Task: estimate the r2SCAN result for the (110) surface of Ag3Sn2Ge3P6 in I-43m (ending in 2 Ag over Ge2P3, from the bulk band edges).
Answer: valence band maximum below the vacuum level 4.7 eV

Task: estimate the r2SCAN result for a (1 0 0)-oriented SrS3 surface in #41 (13.5 Å slab).
Answer: valence band maximum below the vacuum level 4.6 eV

Task: estimate the LDA result for a 2D slab of GaSe (two monolayers stacked with a 180° twist, selenium above deeper-lying selenium).
Answer: valence band maximum below the vacuum level 5.6 eV

Task: estimate the r2SCAN result for a (1 0 0)-oriented Cs2AuH5 surface in #107 (6.2 Å slab).
Answer: valence band maximum below the vacuum level 3.2 eV

Q: What does r2SCAN give for a (0 1 0)-oriented K2LiGaAs2 surface in #64?
A: The valence band maximum below the vacuum level is 1.9 eV.

Task: estimate the r²SCAN+U result for a (1 2 0)-oriented TiV2O4 surface in #74.
Answer: valence band maximum below the vacuum level 3.0 eV

Q: What does r2SCAN give for a (1 0 0)-oriented Nd3RuO7 surface in #38 (outermost layer Nd2O3, subsurface 2 O, from the bulk band edges) (remark: 4f levels left out)?
A: The valence band maximum below the vacuum level is 4.2 eV.

Task: estimate the r²SCAN+D3(BJ) result for a 2D slab of ZrSeHI (bilayer, 0° twist, Se atop H) (remark: doubtful).
Answer: valence band maximum below the vacuum level 3.1 eV

Task: estimate the r2SCAN result for a (10-12)-oriented Sr3Mg2Cu2As4 surface in #164 (outermost layer half a layer of Sr, subsurface Cu, from the bulk band edges).
Answer: valence band maximum below the vacuum level 2.6 eV

Q: What does r²SCAN+rVV10 give for a (0001)-oriented ordered W0.5Mo0.5Se2 surface in #187 (outermost layer Se, subsurface Mo, from the bulk band edges)?
A: The valence band maximum below the vacuum level is 5.1 eV.

Task: estimate the r2SCAN result for the (011) surface of KTaTeO6 in Imma.
Answer: valence band maximum below the vacuum level 4.8 eV

Task: estimate the r2SCAN result for the (1 0 0) facet of güggenite (Cu2MgO3) (outermost layer Cu2MgO3, subsurface Cu2MgO3, from the bulk band edges).
Answer: valence band maximum below the vacuum level 5.1 eV